Calculated properties

La3AgO6 (space group P2/m), Eu at the La position, chemical potentials from equilibrium with the decomposition products, lattice site 2n (0.39, 0.5, 0.23) / r²SCAN with HSE06 band edges (remark: further charges may be stable) / formation energy with Fermi level in mid gap: 0.18 eV
BaSi4O9 (space group P-6c2), As on Si's site, site 6k at 0.45 0.03 0.25, in the growth that favours it most / r²SCAN with HSE06 band edges / formation energy with Fermi level in mid gap: 1.73 eV
CdSiP2 (space group I-42d), Si vacancy, in the growth that favours it most / r²SCAN with HSE06 band edges / formation energy with Fermi level in mid gap: 2.21 eV
Ba4Hf3O10 (space group I4/mmm), Cl at the O position, Wyckoff 4e, fractional coordinates (0, 0, 0.21), defect formation energy minimized over allowed chemical potentials / r²SCAN with HSE06 band edges / formation energy with Fermi level in mid gap: 0.19 eV
3R-silver gallium oxide, H interstitial, host decomposition products as atomic reservoirs / r²SCAN with HSE06 band edges / formation energy with Fermi level in mid gap: 1.45 eV
Y3Cu3Sb4 (space group I-43d), Y vacancy, defect formation energy minimized over growth conditions / r²SCAN with HSE06 band edges / formation energy with Fermi level in mid gap: 1.46 eV
Pr4Ga2O9 (space group P2_1/c), H interstitial, defect formation energy minimized over growth conditions / r²SCAN with HSE06 band edges / formation energy with Fermi level in mid gap: 0.17 eV
Sr3AlAs3 (space group Cmce), H interstitial, defect formation energy minimized over growth conditions / r²SCAN+rVV10 with HSE06 band edges / formation energy with Fermi level in mid gap: 1.20 eV
chalcopyrite silver indium selenide, Sn at the In position, defect formation energy minimized over growth conditions / r²SCAN+rVV10 with HSE06 band edges (remark: further charges may be stable) / formation energy with Fermi level in mid gap: 0.18 eV
ZrSe3 (zirconium triselenide) (space group P2_1/m), H interstitial, defect formation energy minimized over growth conditions / r²SCAN+rVV10 with HSE06 band edges (remark: further charges may be stable) / formation energy with Fermi level in mid gap: 1.67 eV
Ruddlesden–Popper Nd2Ti2O5S2, S vacancy, defect formation energy minimized over growth conditions / r²SCAN with HSE06 band edges (remark: further charges may be stable) / formation energy with Fermi level in mid gap: 0.02 eV
Ba3Al3As5 (space group R-3c), Co on Al's site, site 18e at 0.27 0 0.25, in the growth that favours it most / r²SCAN+rVV10 with HSE06 band edges / formation energy with Fermi level in mid gap: 0.50 eV
TlTaS3 (space group Pnma), V on Ta's site, in the growth that favours it most / r²SCAN with HSE06 band edges (remark: further charges may be stable) / formation energy with Fermi level in mid gap: 0.57 eV
Cu6Zn3Sn3Se4S8 (space group Cm), Al at the Zn position, 2a position (0.18, 0, 0.84), optimal growth conditions for forming this defect / r²SCAN with HSE06 band edges / formation energy with Fermi level in mid gap: 0.53 eV
Cs2GeCl6 (cesium hexachlorogermanate) (space group Fm-3m), Sr at the Cs position, defect formation energy minimized over growth conditions / r²SCAN+rVV10 with HSE06 band edges (remark: further charges may be stable) / formation energy with Fermi level in mid gap: 0.21 eV
NaBS2 (sodium metathioborate) (space group R-3c), Be at the B position, defect formation energy minimized over growth conditions / r²SCAN with HSE06 band edges / formation energy with Fermi level in mid gap: 0.31 eV
Rb2ZnH4 (space group Pnma), In at the Zn position, host decomposition products as atomic reservoirs / r²SCAN with HSE06 band edges / formation energy with Fermi level in mid gap: 1.17 eV
AgAlGe2O6 (space group C2/c), Ge interstitial, host decomposition products as atomic reservoirs / r²SCAN with HSE06 band edges (remark: further charges may be stable) / formation energy with Fermi level in mid gap: 6.18 eV
In2TeSe4 (space group I4/m), Sn at the In position, defect formation energy minimized over growth conditions / r²SCAN+rVV10 with HSE06 band edges (remark: further charges may be stable) / formation energy with Fermi level in mid gap: 0.48 eV
CdGeAsP (space group Cc), Sb at the Ge position, defect formation energy minimized over growth conditions / r²SCAN with HSE06 band edges / formation energy with Fermi level in mid gap: 0.82 eV
TlNdS2 (space group R-3m), Nd on Tl's site, in the growth that favours it most / r²SCAN+rVV10 with HSE06 band edges (remark: further charges may be stable) / formation energy with Fermi level in mid gap: 1.39 eV
CuGeAsS (space group R3m), Al at the Ge position, defect formation energy minimized over growth conditions / r²SCAN with HSE06 band edges / formation energy with Fermi level in mid gap: 0.83 eV
Ca2Ge (dicalcium germanide) (space group Pnma), Mg at the Ca position, Wyckoff 4c, x = 0.15, y = 0.25, z = 0.58, in the chemical potential limit that most favors the defect / r²SCAN with HSE06 band edges / formation energy with Fermi level in mid gap: 0.19 eV
Te2Se (space group P6_3mc), I at the Se position, defect formation energy minimized over growth conditions / r²SCAN+rVV10 with HSE06 band edges / formation energy with Fermi level in mid gap: 0.97 eV